DFT results

- Zn3SeC3 [#187]: PBEsol unit cell volume (Z = 1) 88.60 Å³
- AgTiP2S6 [#5]: r2SCAN+rVV10 cell volume 419.8 Å³, number of atoms in the cell 20, volume per atom 20.99 Å³
- AlB2P2Sb [#156]: revTPSS cell volume V 100.6 Å³, number of formula units Z 1
- InSb2Se3S3 [#8]: r2SCAN+rVV10 volume of the conventional unit cell (Z = 2) 446.9 Å³
- Nb-Rh-Ga compound Nb2RhGa3 [#194]: r2SCAN cell volume V (12 atoms) 182.8 Å³
- KVOF3 [#36]: r2SCAN volume of the conventional unit cell (24 atoms) 351.4 Å³
- Gd(SeO3)Cl [#62]: r2SCAN volume of the conventional unit cell (24 atoms) 460.1 Å³
- SrCuScS3 (strontium copper scandium sulfide) [#11]: r2SCAN unit cell volume 249.8 Å³, number of formula units Z 2
- FeCo2Ga3 [P4/mmm]: r2SCAN unit cell volume (6 atoms) 72.24 Å³
- Ta-Nb-Ru compound Ta2Nb2Ru [#139]: r2SCAN+rVV10 unit cell volume 168.2 Å³, number of atoms in the cell 10
- Ti2AuZnSb3 [P4/mbm]: r2SCAN+rVV10 unit cell volume (28 atoms) 554.4 Å³, volume per atom 19.80 Å³
- Ca-Cu-Ni compound Ca2CuNi2 [#71]: r2SCAN+rVV10 unit-cell volume 179.7 Å³, number of atoms in the cell 10